Computed values

* triclinic CaTi4O8 (P-1, No. 2): r2SCAN+U cell volume (Z = 1) 173.0 Å³
* C15 ScAl2 (Fd-3m): r2SCAN cell volume (24 atoms) 431.5 Å³
* Al2B3 (R-3m): r2SCAN cell volume (hexagonal axes, 30 atoms) 278.7 Å³
* orthorhombic Sc2GaSb (Cmcm, No. 63): PBEsol cell volume (Z = 4) 351.6 Å³
* FeSi (P6/mmm): MACE-MPA-0 (machine-learned potential) cell volume 78.92 Å³, number of atoms in the cell 6
* cubic ZrRuFeGe (F-43m, No. 216): r2SCAN cell volume (Z = 4) 230.2 Å³
* rhombohedral Pt3Ga (R-3m, No. 166): PBEsol cell volume (hexagonal axes, 12 atoms) 176.5 Å³
* Cs2CoMnCl6 (P-3m1): r2SCAN+U+rVV10 cell volume (10 atoms) 270.9 Å³